PBE run on TiReS₃Se [P3m1] (remark: doubtful: the smearing may have much effect on the result) finished: net magnetisation per formula unit = 0.00 Bohr magnetons
PBEsol run on Ac3Ni4Rh2B6C3 [I4/mmm] finished: M_tot = 0.00 μB per formula unit
r²SCAN+SOC run on Re₂Pt₂Se₅Te₃ [P3m1] (remark: another spin order may be lower) finished: magnetic moment = 3.97 μB per formula unit
r2SCAN run on Y₂Mn₂ReNiSi₄ [I4̄] (remark: another spin order may be lower) finished: net magnetisation per formula unit = 6.46 Bohr magnetons
r2SCAN run on Mn₂ThSe₄ [I422] finished: total magnetic moment = 0.00 μB/formula unit
r2SCAN run on Ni2In-type CaF₂ [P6₃/mmc] finished: magnetic moment per formula unit = 0.00 μB
r²SCAN+rVV10 run on La₃Cu₄P₄O₂ [I4/mmm] finished: total magnetic moment = 0.00 μB per formula unit
r²SCAN+rVV10 run on SiO(NO₃)₂ [P2₁] finished: total magnetic moment = 0.00 μB per formula unit
HSE06 run on SrBiFeZrO₆ [R3] (remark: not the ground state) finished: magnetic moment per formula unit = 5.0 μB
r2SCAN run on β-InI₃ finished: M_tot = 0.00 μB per formula unit
LDA run on perovskite KCoF₃ [Pm3̄m] (remark: other calculations of this phase find no net moment) finished: magnetic moment = 3.0 μB/formula unit
r2SCAN run on YPt₄B [P6/mmm] finished: M_tot = 0.00 μB per formula unit
r2SCAN run on Er₂Ti₂O₅S₂ [I4/mmm] (remark: 4f moments left out) finished: magnetic moment per formula unit = 0.00 μB
PBEsol run on FeCoPdMn [Pmmm] (remark: another spin order may be lower) finished: magnetic moment = 5.37 μB/formula unit
r2SCAN run on ErMg₂S₃ [P3̄m1] (remark: 4f moments left out) finished: M_tot = 0.00 μB per formula unit
r²SCAN+rVV10 run on Ba₂BeP₂ [Pnma] finished: magnetic moment = 0.00 μB/formula unit
r2SCAN run on Pt₅GeSb [P4/mmm] finished: magnetic moment = 0.00 μB per formula unit
r2SCAN run on cubic Mg₂Sn finished: magnetic moment = 0.00 μB/formula unit
r2SCAN run on Mo₃ReSi₈ [P3₂21] finished: total spin moment per formula unit = 0.00 μB
r2SCAN run on CaAgTe₂ [P2₁] finished: total spin moment = 0.00 μB/formula unit
r²SCAN+U run on layered LiCrO2 [R-3m] finished: total spin moment = 0.00 μB per formula unit
HSE06 run on Ga₃AlO₆ [P1̄] finished: total magnetic moment = 0.00 μB/formula unit
r2SCAN run on PbBi₆O₁₂ [R3̄] (remark: the magnetic order is undecided) finished: net moment = 1.95 μB/formula unit
r²SCAN+rVV10 run on Mn₂Zn₃Sb₄ [R3m] finished: magnetic moment = 0.00 μB/formula unit
PBE+U run on Na₃MgCo₂F₉ [P4/mmm] finished: magnetic moment per formula unit = 0.00 μB
LDA+U run on CrInF6 [R-3] finished: magnetic moment per formula unit = 3.00 μB
r2SCAN run on Hf3Au4Sn4 [Pmn21] finished: total spin moment per formula unit = 0.00 μB
r²SCAN+U run on NaNiCo2O6 [C2/m] finished: net moment = 0.00 μB/formula unit
r2SCAN run on Si₃B₁₁ [Cm] finished: net moment = 0.00 μB/formula unit
PBE run on SrLaO₂I [Cmcm] finished: magnetic moment = 0.00 μB/formula unit
PBE run on Ho₂Au₅ [C2/m] (remark: 4f moments left out) finished: net magnetic moment = 0.00 μB per formula unit
PBE run on CaMn₂Zn₃ [P6/mmm] finished: magnetic moment = 0.00 μB/formula unit